## CdPbS2 [P3m1, No. 156]
r2SCAN+rVV10 results
unit cell volume: 117.5 Å³
number of atoms in the cell: 4

## Ti3NbCu3 [R3m, No. 160]
SevenNet-0 (machine-learned potential) results
conventional cell volume (hexagonal axes, Z = 3): 322.1 Å³

## rocksalt InN [Fm-3m, No. 225]
LDA results
volume of the unit cell (8 atoms): 97.29 Å³

## HfTi2SiO8 [Pm, No. 6]
GGA-PBEsol results
unit cell volume (12 atoms): 122.7 Å³

## KInI2 [P4/mmm, No. 123]
r²SCAN results
unit cell volume (4 atoms): 173.8 Å³
volume per atom: 43.44 Å³

## Ti3IrSi4 [Pm]
PET-OMat-S (machine-learned potential) results
unit-cell volume: 116.2 Å³
number of formula units Z: 1

## Ge4Se5O3 [P1]
r²SCAN results
conventional cell volume (12 atoms): 280.9 Å³

## La4P2Se3 [P-6m2, No. 187]
GGA-PBE results
unit cell volume (9 atoms): 284.7 Å³
volume per atom: 31.63 Å³

## La2Fe2CSi2 [C2/m, No. 12]
PET-OMat-S (machine-learned potential) results
unit-cell volume: 248.5 Å³
number of atoms in the cell: 14

## Bi3InTe6 [R3m]
r2SCAN+rVV10 results
cell volume (hexagonal axes): 1021 Å³
number of formula units Z: 3

## LiScI4 [P2/m]
r2SCAN+D3(BJ) results
unit cell volume (Z = 1): 206.4 Å³
volume per atom: 34.40 Å³

## ScTiMn2 [P4/mmm, No. 123]
GGA-PBEsol results
volume of the conventional unit cell: 57.27 Å³
number of formula units Z: 1

## TaAlSi [P3_112, No. 151]
PET-OMat-S (machine-learned potential) results
volume of the conventional unit cell (Z = 3): 140.5 Å³
volume per atom: 15.61 Å³

## K2HgO2 [I4/mmm]
BLYP results
cell volume: 227.0 Å³
number of atoms in the cell: 10

## B20 MnSi
r²SCAN results
unit-cell volume: 94.64 Å³
number of atoms in the cell: 8
volume per atom: 11.83 Å³

## Zn3AsBr3 [Pm]
r2SCAN+rVV10 results
unit cell volume: 186.5 Å³
number of formula units Z: 1

## NbIr3 [Pm-3m]
GGA-PBEsol results
volume of the unit cell: 58.48 Å³
number of formula units Z: 1
volume per atom: 14.62 Å³

## GaCl3 [C2/m, No. 12]
optB86b-vdW results
unit cell volume (16 atoms): 459.7 Å³

## KLiTe [P-6m2]
r2SCAN+rVV10 results
unit-cell volume: 93.87 Å³
number of atoms in the cell: 3
volume per atom: 31.29 Å³

## YGaN2 [P4/mmm]
SevenNet-0 (machine-learned potential) results
cell volume: 50.65 Å³
number of atoms in the cell: 4

## Fr2ZrAs2 [Cmc21]
r2SCAN+rVV10 results
cell volume V: 800.6 Å³
number of atoms in the cell: 20
volume per atom: 40.03 Å³

## Cu3BO3 [R32, No. 155]
r2SCAN+rVV10 results
volume of the unit cell (hexagonal axes): 211.3 Å³
number of formula units Z: 3

## SnSi7 [Pm]
LDA results
cell volume: 167.8 Å³
number of formula units Z: 1

## VMo2N3 [R32, No. 155]
LAK results
cell volume (hexagonal axes): 177.5 Å³
number of atoms in the cell: 18

## YPd5Al4 [P4/mmm, No. 123]
r²SCAN results
cell volume V (10 atoms): 154.6 Å³

## Ba2SiO4 [Cmcm, No. 63]
r²SCAN results
cell volume (28 atoms): 483.3 Å³

## GeSi2Te5 [P2_1/c, No. 14]
r2SCAN+rVV10 results
volume of the conventional unit cell: 2044 Å³
number of atoms in the cell: 64

## SrPdSi [P2_13, No. 198]
r²SCAN results
cell volume: 278.0 Å³
number of formula units Z: 4

## Na2NbSbO6 [P21/c]
r²SCAN results
volume of the conventional unit cell (Z = 2): 231.0 Å³

## wurtzite BeO [P6_3mc, No. 186]
LDA results
unit cell volume (Z = 2): 26.71 Å³

## Ti2PbB2 [P-6m2, No. 187]
GGA-PBEsol results
volume of the unit cell (5 atoms): 65.20 Å³

## Zr24N31 [Pm, No. 6]
r²SCAN results
conventional cell volume (Z = 1): 689.1 Å³